Computed values

crystal	symmetry	theory	remark	result
CdMgSe₂	Amm2	DFT (PBEsol)	-	volume of the unit cell 450.0 Å³; number of formula units Z 4
silver (Ag)	Fm-3m	DFT (PBE)	-	unit cell volume 71.93 Å³; number of atoms in the cell 4; volume per atom 17.98 Å³
NiSiTh	I4₁md	SevenNet-l3i5 (machine-learned potential)	-	conventional cell volume 233.3 Å³; number of formula units Z 4
BaCaCu8As4	C2/m	r2SCAN meta-GGA	-	cell volume V 489.1 Å³; number of atoms in the cell 28; volume per atom 17.47 Å³
marcasite-type ruthenium diantimonide	Pnnm	r2SCAN+rVV10	-	unit cell volume (6 atoms) 127.6 Å³
InSbSe₂	R-3m	r2SCAN meta-GGA	-	volume of the unit cell (hexagonal axes) 326.6 Å³; number of formula units Z 3
spinel zinc aluminum selenide	-	r2SCAN+rVV10	-	cell volume 1176 Å³; number of atoms in the cell 56
Nd2NCl2	P-3m1	r2SCAN+rVV10	-	volume of the conventional unit cell (5 atoms) 113.9 Å³
Mg2Hf2Nb	I4/mmm	DFT (PBEsol)	-	volume of the unit cell 208.5 Å³; number of formula units Z 2
MoNi₃	Pmmn	DFT-LDA	-	unit-cell volume (Z = 2) 89.20 Å³
HfO₄V	Pmmm	r2SCAN meta-GGA	-	unit cell volume 135.1 Å³; number of atoms in the cell 12
As₂MgO₆	P-31m	r2SCAN meta-GGA	-	cell volume 89.64 Å³; number of formula units Z 1
CdS	P42/mnm	r2SCAN meta-GGA	-	unit cell volume 213.9 Å³; number of atoms in the cell 8
AlInNa₂Se₄	I-42m	r2SCAN meta-GGA	-	unit cell volume (16 atoms) 388.5 Å³
Br₂Cu₂Hg	I4/mmm	HSE06+D3	-	unit cell volume 242.2 Å³; number of atoms in the cell 10
L21 AlMn₂V	-	r2SCAN meta-GGA	doubtful	volume of the conventional unit cell 223.5 Å³; number of atoms in the cell 16
GeYZr	I4/mmm	r2SCAN+SOC	-	volume of the unit cell (Z = 4) 275.4 Å³
C2H18CdN2O12S2	P-1	r2SCAN+D3(BJ)	-	volume of the unit cell 326.0 Å³; number of formula units Z 1; volume per atom 8.810 Å³
NiIr2Si2	P-3m1	DFT-LDA	-	unit cell volume 66.01 Å³; number of formula units Z 1
HfSbSc	P4/nmm	DFT (PBEsol)	-	unit cell volume (6 atoms) 132.8 Å³
I₆NaTa	C2/m	PET-MAD-S 1.6+D3(BJ) (machine-learned potential)	-	unit cell volume 603.9 Å³; number of atoms in the cell 16
Cu₂GeSTe₂	Imm2	PET-MAD-S 1.6 (machine-learned potential)	-	cell volume V (12 atoms) 286.1 Å³
C₃IrZn₄	P-1	r2SCAN meta-GGA	-	unit cell volume (Z = 8) 814.1 Å³
F₁₂Pd₄Rb₃	Im-3m	r2SCAN meta-GGA	-	cell volume V 604.6 Å³; number of formula units Z 2; volume per atom 15.91 Å³